First-principles data

r2SCAN+rVV10 gives Cs2AgBiCl6 double perovskite in Fm-3m an avg. Bader vol. (Cs) of 39.2 Å3, an avg. Bader vol. (Ag) of 18.0 Å3, an avg. Bader vol. (Bi) of 19.8 Å3 and an avg. Bader vol. (Cl) of 31.9 Å3. r2SCAN+rVV10 with HSE06 band edges gives the HfNCl/GaS vdW heterojunction a conduction band offset ΔEc (positive if lower in the bottom layer) of -0.597 eV. DFT (r2SCAN) gives Sr2Rh4InGe3 in P-4m2 a Sr-4d N(EF) per eV per Sr atom of 0.33, a Rh-4d N(EF) per eV per Rh atom of 0.46, an In-5s N(EF) per eV per In atom of 0.073, an In-5p N(EF) per eV per In atom of 0.40, a Ge-4s N(EF) per eV per Ge atom of 0.049 and a Ge-4p N(EF) per eV per Ge atom of 0.38. r2SCAN+rVV10 gives Be₂(BO₃)(OH)·H₂O in P1 an average on-site harmonic force constant for beryllium of 291 N/m, an average on-site harmonic force constant for hydrogen of 223 N/m, an average on-site harmonic force constant for boron of 694 N/m and an average on-site harmonic force constant for oxygen of 445 N/m. DFT (r2SCAN) predicts that Ag₂CaGeS₄ in I222 (remark: signs depend on the cell's orientation) has an electronic EO coefficient r63^el of 0.64 pm/V, an electronic EO coefficient r41^el of 0.67 pm/V and an electronic EO coefficient r52^el of 0.54 pm/V. r2SCAN+rVV10 gives Pnma IrSi(101) on Fm-3m ScN(100) a minimum interfacial distance of 1.83 angstrom and an interface dipole Δ of 2.01 eV. HSE06+BSE gives Be₂SrCs₂F₈ in R3̄m an Eb^exc of the direct-exciton ground state of 1.452 eV, a lowest dipole-allowed exciton energy of 7.650 eV and a n(589 nm) with excitonic effects of 1.509. r2SCAN+rVV10 gives I4/mmm Sr2TiO4(001) on F-43m CuI(100) a work of interfacial separation of 0.683 J/m2, a minimum interfacial distance of 1.88 angstrom and an interface dipole Δ of -2.81 eV. BEEF-vdW predicts that the (100) face of SnNi₂U₂ in P4/mbm (6.7 Å thin film) has a magnetization M of 0.7 μB/atom. r2SCAN+U gives SrMo3(BO3)4 in P1 a Curie–Weiss θ of -29 K. hybrid DFT (HSE06) gives Cl on O's site in Bi2S6O21 in P-1 (site 2i at 0.23 0.7 0.03) a trap level Et − Ev (+1/-1) of 3.25 eV and a trap depth Ec − Et (+1/-1) of 2.77 eV. r2SCAN+rVV10 predicts that cubic SrPd₂(100) grown on rhombohedral RbLaS₂(101̄4) (remark: this method failed a lab check: work of separation) has a work of interfacial separation of 0.968 J/m2. hybrid DFT (HSE06) predicts that the (103) face of Be₃ZnO₄ in I4̄2m (top layer a half-occupied layer of Zn, then O, from the bulk band edges) has a CBM depth below vacuum of 0.9 eV. r2SCAN+U predicts that UZnF₆ in C2/m has a computed minimum direct energy gap of 2.06 eV and a computed energy gap including spin-orbit interaction of 1.86 eV. r2SCAN with HSE06 band edges gives O vacancy in Sr2MgWO6 in I4/m (site 8h at 0.22 0.29 0) (remark: further charges may be stable) a zero-phonon energy for hole capture at a centre of charge +1 of 3.46 eV, a reorganization energy for hole capture by the q = +1 defect of 1.28 eV, a mean energy of the phonons coupled to hole capture by a centre of charge +1 of 56 meV, a HR factor S, lower limit (h⁺ capture, charge state +1) of 22.9, a classical barrier ΔEb for non-radiative hole capture in the +1 charge state of 0.93 eV and an Eem (radiative h⁺ capture, initial charge +1) of 2.18 eV. DFT (r2SCAN) predicts that Al₂Nb₃ in P4/mbm has a mean imaginary dielectric constant ε₂ due to interband transitions at wavelengths of 800 to 2500 nm of 34.